Calculated properties

Compound & Symmetry & Functional & Result \\
\hline
intermetallic Li3BaAg & P2_1/m & r²SCAN+rVV10 & conventional cell volume (Z = 2) 272.7 Å³ \\
lithium cadmium oxide (Li2Cd2O3) & C2/m & r2SCAN & conventional cell volume (14 atoms) 165.9 Å³ \\
HgCdMg3SeTe4 & Cm & PET-OMAD-S (machine-learned potential) & conventional cell volume 647.6 Å³; number of formula units Z 2 \\
CdSiN2 & I-42d & optB88-vdW & conventional cell volume 193.7 Å³; number of atoms in the cell 16; volume per atom 12.10 Å³ \\
intermetallic Ag9Al5Ga & R3 & PBEsol & conventional cell volume (hexagonal axes) 790.8 Å³; number of formula units Z 3 \\
As2Pd & I4/mmm & vdW-DF-C09 & conventional cell volume 106.7 Å³; number of formula units Z 2 \\
KHgCdCl5 & C2/c & r²SCAN+rVV10 & conventional cell volume 898.6 Å³; number of atoms in the cell 32 \\
lead titanium niobium selenide (Pb2TiNbSe6) & P-3m1 & PBEsol & conventional cell volume (10 atoms) 239.0 Å³; volume per atom 23.90 Å³ \\